{"formula": "tetragonal CuF4Sr", "sg": "I4/mcm, No. 140", "xc": "r²SCAN", "vib. entropy (50 K) [J/(mol K)]": 14.4, "vib. entropy (100 K) [J/(mol K)]": 48.0, "vib. entropy (200 K) [J/(mol K)]": 111.6, "vib. entropy (298 K) [J/(mol K)]": 160.8, "vib. entropy (600 K) [J/(mol K)]": 257.4, "vib. entropy (1000 K) [J/(mol K)]": 332.4}
{"formula": "α-BeCl2", "sg": "Ibam", "xc": "r2SCAN+rVV10", "vib. entropy (50 K) [J/(mol K)]": 10.8, "vib. entropy (100 K) [J/(mol K)]": 27.9, "vib. entropy (200 K) [J/(mol K)]": 57.0, "vib. entropy (298 K) [J/(mol K)]": 79.5, "vib. entropy (600 K) [J/(mol K)]": 126.3, "vib. entropy (1000 K) [J/(mol K)]": 162.9, "lab value": "standard entropy 82.7 J/(mol K) (orthorhombic, 298 K)"}
{"formula": "Bi6RuO12", "sg": "P-1", "xc": "r²SCAN", "vib. entropy (50 K) [J/(mol K)]": 66, "vib. entropy (100 K) [J/(mol K)]": 179, "vib. entropy (200 K) [J/(mol K)]": 376, "vib. entropy (298 K) [J/(mol K)]": 526, "vib. entropy (600 K) [J/(mol K)]": 830, "vib. entropy (1000 K) [J/(mol K)]": 1066}
{"formula": "wurtz-stannite CdLi2S4Si", "xc": "r²SCAN", "vib. entropy (50 K) [J/(mol K)]": 22.4, "vib. entropy (100 K) [J/(mol K)]": 63.2, "vib. entropy (200 K) [J/(mol K)]": 141.6, "vib. entropy (298 K) [J/(mol K)]": 204.8, "vib. entropy (600 K) [J/(mol K)]": 332.0, "vib. entropy (1000 K) [J/(mol K)]": 431.2}
{"formula": "DyAsSe", "sg": "Pnma", "xc": "r²SCAN", "vib. entropy (50 K) [J/(mol K)]": 11.7, "vib. entropy (100 K) [J/(mol K)]": 40.2, "vib. entropy (200 K) [J/(mol K)]": 83.7, "vib. entropy (298 K) [J/(mol K)]": 111.9, "vib. entropy (600 K) [J/(mol K)]": 163.2, "vib. entropy (1000 K) [J/(mol K)]": 201.3}
{"formula": "rhombohedral BaCr2O8Zn", "sg": "R-3, No. 148", "xc": "r²SCAN", "vib. entropy (50 K) [J/(mol K)]": 25, "vib. entropy (100 K) [J/(mol K)]": 80, "vib. entropy (200 K) [J/(mol K)]": 182, "vib. entropy (298 K) [J/(mol K)]": 263, "vib. entropy (600 K) [J/(mol K)]": 437, "vib. entropy (1000 K) [J/(mol K)]": 580}
{"formula": "fluorite CeO2", "xc": "r²SCAN", "vib. entropy (50 K) [J/(mol K)]": 3.3, "vib. entropy (100 K) [J/(mol K)]": 15.3, "vib. entropy (200 K) [J/(mol K)]": 42.3, "vib. entropy (298 K) [J/(mol K)]": 65.1, "vib. entropy (600 K) [J/(mol K)]": 112.2, "vib. entropy (1000 K) [J/(mol K)]": 149.1, "lab value": "standard entropy 61.5 J/(mol K) (298 K)"}
{"formula": "Lu2O2(O2)", "sg": "C2/m", "xc": "r²SCAN", "vib. entropy (50 K) [J/(mol K)]": 8.4, "vib. entropy (100 K) [J/(mol K)]": 30.6, "vib. entropy (200 K) [J/(mol K)]": 79.8, "vib. entropy (298 K) [J/(mol K)]": 122.4, "vib. entropy (600 K) [J/(mol K)]": 213.0, "vib. entropy (1000 K) [J/(mol K)]": 286.2}